DFT results

- monoclinic HfO2 (P21/c), Al on Hf's site next to interstitial F: hybrid DFT (HSE06) (remark: Al_Hf–F_i(0) can rearrange into a lower defect; Al_Hf–F_i can rearrange into a lower defect; shallow levels aren't counted) most positive stable charge state 0 e
- V$_3$Ru$_4$Ga (Pmmm): DFT (r2SCAN) real part of the dielectric constant at a wavelength of 633 nm 12, ε$_2$ at 633 nm 40
- CsYO$_2$ (P6$_3$/mmc): DFT (r2SCAN) in-plane (ab) electron effective mass 0.41 m_e, m$_e$* along c 0.78 m_e
- Mn6ZnGe (P-6m2): PBEsol+DMFT max. long-lived d moment (PM state) 1.455 μB, largest instantaneous d-shell moment m$_{inst}$ 2.394 μB, effective mass enhancement 3.200
- Li$_2$MgZnCl$_6$ (R3): DFT (r2SCAN) energy above hull (E$_{hull}$) 43 meV atom⁻¹, cohesive energy (E$_{coh}$) 3.26 eV/atom, mass density 2.69 g/cm3
- In$_2$Ga$_4$O$_9$ (P-3c1): DFT (r2SCAN) atomic volume 10.6 A^3/atom
- AlBPSb (Pm), (001)-plane biaxial strain: -2%: DFT (PBEsol) ΔE vs. the undeformed cell 4.989 meV atom⁻¹, average of the two in-plane principal stresses (tension taken as positive) -2.098 GPa
- Tl$_5$TaSe$_6$ (C2/m): r2SCAN+rVV10 reflectance trough wavelength 430 nm, reflectivity at the dip 34 %
- KAgCl$_2$ (P2$_1$/c): r2SCAN+rVV10 minimum silver–chlorine bond distance d$_{min}$ 2.50 Å, minimum potassium–chlorine bond distance d$_{min}$ 3.11 Å
- KBeInSiS4 (C2): DFT (r2SCAN) mass density 2.69 g/cm3, energy relative to competing phases 78 meV atom⁻¹, cohesive energy (E$_{coh}$) 3.91 eV/atom
- Li$_3$CeY$_2$S$_6$ (C2/m): r2SCAN shifted to the HSE06 gap refractive index in the long-wavelength limit 2.15, high-frequency dielectric constant 4.60, refractive index at a wavelength of 589 nm 2.21, optical anisotropy Δn in the long-wavelength limit 0.081, Δn at 589 nm 0.094, E$_{onset}$ (direct absorption, α = 1/μm) 2.94 eV
- La$_2$YSn$_7$ (Cmmm): DFT (r2SCAN) EFG V$_{zz}$ (La) -3.39 ×10²¹ V/m², asymmetry parameter of the electric field gradient at La 0.26, absolute value of the nuclear quadrupole coupling constant of lanthanum 16.9 MHz, position of the highest-frequency peak in the lanthanum NQR spectrum 3.59 MHz, EFG V$_{zz}$ (Y) -2.06 ×10²¹ V/m², asymmetry parameter of the electric field gradient at Y 0.19
- BaZnMnF6 (P312), (10-10) surface, ending in half a plane of BaF2 over Zn, from the bulk band edges: r2SCAN+U conduction band minimum below the vacuum level 2.29 eV
- La6GeSi2 (Immm): DFT (r2SCAN) mean-field ordering temperature 61 K, Curie-Weiss temperature θ$_{CW}$ 40 K
- Ca3MgIr3 (Cmcm): DFT (r2SCAN) average Bader volume of Ca 14.4 Å³, average Bader volume of Mg 7.8 Å³, average Bader volume of Ir 34.8 Å³
- CrAu$_8$ (I4/mmm): DFT (r2SCAN) (remark: metallic, and in good metals electrons carry most of the heat) Pugh ratio (K/G) 6.90, longitudinal speed of sound 3.19 km s⁻¹, shear wave velocity 1.11 km s⁻¹, average speed of sound 1.26 km s⁻¹, θ$_D$ 145 K, κ$_{min}$ 0.45 W m⁻¹ K⁻¹
- Sn$_5$Zn$_2$Se$_3$Te$_4$ (Imm2): DFT (LDA) calculated electronic band gap 0.00 eV
- Ca3Ce2PuP6 (C2/m): r2SCAN shifted to the HSE06 gap n(589 nm) at 45° from the b axis 3.22, refractive index at 589 nm nearly normal to the ab plane 3.02, refractive index n for 589 nm light polarised in a different direction, also at 45° to [010] 3.53
- SmBi$_2$O$_4$I (P4/mmm): DFT (r2SCAN) highest polar LO phonon frequency 513 cm-1
- ordered Hf$_2$Sn$_{0.5}$Ge$_{0.5}$ (101) (P4/mcc), film 4.2 angstroms in thickness: optPBE-vdW D(E) averaged from about 0.2 eV below to about 0.2 eV above E$_F$ 1.271 states/eV per atom
- Ba$_2$NiTaO$_6$ (Fm-3m): r2SCAN+U elastic modulus c$_{11}$ 193 GPa, elastic modulus c$_{12}$ 108 GPa, elastic modulus c$_{44}$ 98.3 GPa
- Zr$_2$MnFe$_3$ (R-3m): DFT (r2SCAN) lightness in the CIE L*a*b* color space 81, CIE a* -2, CIELAB yellow-blue coordinate b* 4, CIELAB chroma C* 4
- Ta$_3$NiRu$_2$ (Cmmm): DFT (r2SCAN) imaginary dielectric function ε$_2$ (interband only) at 0.5 eV 92, imaginary dielectric function ε$_2$ (interband only) at 0.75 eV 60, imaginary dielectric function ε$_2$ (interband only) at 1 eV 47, imaginary dielectric function ε$_2$ (interband only) at 1.25 eV 34, imaginary dielectric function ε$_2$ (interband only) at 1.5 eV 29, imaginary dielectric function ε$_2$ (interband only) at 2 eV 24
- Co$_7$Ir (P4/mmm): DFT (r2SCAN) D(E) averaged from about 0.2 eV below to about 0.2 eV above E$_F$ 0.904 states/eV per atom, spin polarization near the Fermi level -71.30 %, largest single-site spin moment (m$_{max}$) 1.969 μB